Simulation summary

Compound; Symmetry; Method; Remark; Result
SrGa2As2; P21/c; r²SCAN+rVV10; -; "unit-cell volume 477.8 Å³; number of formula units Z 4"
Mg-Zr-Sn compound MgZr6Sn; P-6m2; PET-OMAD-S (machine-learned potential); -; "unit-cell volume (Z = 1) 172.6 Å³; volume per atom 21.57 Å³"
V-Al compound V4Al5; I4/mmm; HSE06 hybrid DFT; -; unit-cell volume (18 atoms) 253.9 Å³
Ge4S2SeTe; Cm; r2SCAN meta-GGA; doubtful: it relaxed to a cell whose proportions differ from the given one's by over 8%; "unit-cell volume 386.8 Å³; number of formula units Z 2; volume per atom 24.18 Å³"
Cu-Ga-Al compound Cu3Ga4Al; R-3m; r2SCAN meta-GGA; -; unit-cell volume (hexagonal axes, 24 atoms) 363.6 Å³
TaTi3Zn2Si2; Fmm2; GGA-PBEsol; -; "unit-cell volume 467.5 Å³; number of atoms in the cell 32"
SnMgAsP; I2_12_12_1; r²SCAN+rVV10; -; unit-cell volume (16 atoms) 416.3 Å³
KRbLaBiSe4; P2/m; PET-OMat-S (machine-learned potential); -; "unit-cell volume (Z = 1) 265.3 Å³; volume per atom 33.17 Å³"
EuAl2Cl8 (europium aluminum chloride); P2/c; r²SCAN+rVV10; -; unit-cell volume (22 atoms) 591.6 Å³
Fe2AsPTe2; P-1; GGA-PBEsol; -; unit-cell volume (Z = 2) 200.8 Å³
InAl3NSb3; R3m; MS0; -; "unit-cell volume (hexagonal axes) 622.3 Å³; number of formula units Z 3"
Pr-Pd-Sn compound PrPdSn; P-62m; SevenNet-l3i5 (machine-learned potential); -; "unit-cell volume 214.7 Å³; number of atoms in the cell 9"
Li-Ir-Ga compound LiIrGa2; Fm-3m; r2SCAN meta-GGA; -; "unit-cell volume 219.0 Å³; number of atoms in the cell 16"
PtFe3; P2/m; GGA-PBE; -; "unit-cell volume (Z = 1) 52.29 Å³; volume per atom 13.07 Å³"
PbSi2 (lead silicide); P2/m; GGA-PBEsol; -; unit-cell volume (12 atoms) 309.1 Å³
AgYTe2 (silver yttrium telluride); R3m; DFT-LDA; -; unit-cell volume (hexagonal axes, Z = 3) 389.7 Å³